Calculated properties

tetragonal Y₃CoZn₂ [P4/mmm] was studied in r²SCAN, where its lowest optical phonon at the zone centre (negative if imaginary) equals 77.06 cm⁻¹.
triclinic Ag₂AsSe₅ [P1] was studied in r²SCAN+rVV10, where its mean Bader charge (Ag) equals 0.36 e, its mean Bader charge (As) equals 0.48 e and its mean Bader charge (Se) equals -0.24 e.
Within HSE, Mo on V's site in V2O5 [Cmcm] is found to have a transition level above valence band (+1/0) of 2.88 eV and a transition level below conduction band (+1/0) of 0.82 eV.
Within r²SCAN, trigonal LaGeSbO₆ [P312] is found to have an elastic constant (C11) of 288 GPa, an elastic constant (C12) of 134 GPa, an elastic constant (C13) of 96.2 GPa, an elastic constant (C33) of 195 GPa, an elastic constant (C44) of 61.0 GPa and an elastic constant (C15) of 28.1 GPa.
Within r²SCAN, tetragonal Pt₅GeP [P4/mmm] is found to have a formation energy of -0.30 eV per atom.
Within GGA-PBEsol, tetragonal BiTaSe₄ [I4₁/a] (remark: doubtful) is found to have a mean electronic relative permittivity of 21.31 and a long-wavelength refractive index (mean over directions) of 4.616.
Sc2Ti4N5 [C2/m] was studied in r²SCAN, where its formation energy equals -1.89 eV per atom.
Within r²SCAN50, rhombohedral NaGeCl₃ [R3c] is found to have a calculated band gap of 7.24 eV.
BaSiTeO6 [P312] was studied in Boltzmann equation in r²SCAN, where its share of the lattice thermal conductivity that is tunnelling between modes at 300 K by the Boltzmann equation in r2SCAN equals 1.89 %, its ratio of the best direction's lattice thermal conductivity to the worst's at 300 K by the Boltzmann equation in r2SCAN equals 2.12, its lattice thermal conductivity in its worst direction at 300 K by the Boltzmann equation in r2SCAN equals 4.99 W/(m K), its mean width of the phonons, as a share of their frequency, at 300 K by the Boltzmann equation in r2SCAN equals 1.02 % and its mean lattice thermal conductivity in r2SCAN at 300 K equals 8.7 W/(m K).
Within r²SCAN+rVV10, monoclinic AgHgS [C2/m] is found to have an electron density of states mass of 0.44 m_e, an effective density of conduction states at 300 K of 7.3e+18 per cm³, a distance to the next conduction band of 0.06 eV, a hole mass of 0.80 m_e, a hole density of states mass of 2.7 m_e and an effective density of valence states at 300 K of 1.1e+20 per cm³.
MoP2O7 [C2/c] was studied in r²SCAN+U, where its effective density of valence states at 300 K equals 1.8e+20 per cm³, its distance to the next valence band of its spin equals 0.00 eV and its distance to the valence top of the other spin equals 1.48 eV.
Rb2AgBi [Cmcm] was studied in r²SCAN+rVV10, where its distance to the next valence band equals 0.00 eV.
Within r²SCAN, a dilute Zn solute in Sr2Cu2O5 [Pbam] (remark: it replaces Cu; with a chemical potential of -0.94 eV for the replaced atom) is found to have a heat of solution from its element of -1.98 eV.
Within HISS, orthorhombic KLiCu₂Br₄ [I222] (uniaxial strain ∥ [010]: -1%) (remark: without LO-TO splitting) is found to have a highest zone-center phonon frequency of 310 cm⁻¹.
cubic YCuZnIn [F4̄3m] was studied in r²SCAN, where its states at the Fermi level equals 0.26 per eV per atom.
Within r²SCAN shifted to the HSE06 gap, tetragonal BaAg₂SiO₄ [I4̄2m] is found to have a calculated onset above band gap of 1.43 eV, an onset of direct absorption at 10 per μm of 4.95 eV, a direct absorption at 589 nm of 0.00 per μm and an efficiency of an ideal solar cell 0.5 μm thick by direct absorption of 1.0 %.
Within HSEsol, cubic Cr₃Co [Pm3̄n] is found to have a density of states within about 0.2 eV of the Fermi level of 0.385 states/eV per atom, a spin polarisation near the Fermi level of 42.01 % and a largest spin moment on one atom of 1.899 μB.
Cs2PaSeI5 [I4mm] was studied in r²SCAN+rVV10, where its band centre from the valence band top (filled shells, Se 4p) equals -0.62 eV, its electrons per atom (filled shells, I 5p) equals 5.3 and its band centre from the valence band top (filled shells, I 5p) equals -1.76 eV.
monoclinic SrCa₂Te₃ [C2/c] was studied in MACE-MPA-0 (machine-learned potential), where its transverse speed of sound in a polycrystal equals 2.261 km/s and its elastic Debye temperature equals 228.9 K.
Within r²SCAN with HSE06 band edges, a H interstitial defect in monoclinic Zn₃Mo₂O₉ [P2₁/m] is found to have a unpaired electrons (charge +1) of 0.00, a unpaired electrons (charge 0) of 1 and a unpaired electrons (charge -1) of 0.00.
Within GGA-PBEsol, cubic MgTi₃N [Pm3̄m] is found to have a density of states within about 0.2 eV of the Fermi level of 0.605 states/eV per atom, a shear modulus (Hill average) of 89.09 GPa, a Young's modulus (Hill average) of 223.2 GPa, an elastic constant C11 of 269.9 GPa, an elastic constant C12 of 90.53 GPa and an elastic constant C44 of 88.69 GPa.
Within r²SCAN, orthorhombic Sc₂Pt₃ [Fdd2] is found to have an interband ε2 (0.5 eV) of 57, an interband ε2 (0.75 eV) of 34, an interband ε2 (1 eV) of 39, an interband ε2 (1.25 eV) of 32, an interband ε2 (1.5 eV) of 31 and an interband ε2 (2 eV) of 25.
Bi3Mg2Sb3O14 [R-3m] was studied in HSE, where its electronic permittivity equals 4.56, its refractive index equals 2.14, its birefringence equals 0.008, its reflectance below the gap equals 0.131 and its electronic polarisability equals 36.3 Å³ per formula unit.
rhombohedral Ba₆PtCu [R3̄] was studied in r²SCAN, where its magnetisation equals 0.014 T and its spin polarisation at Fermi level equals -8 %.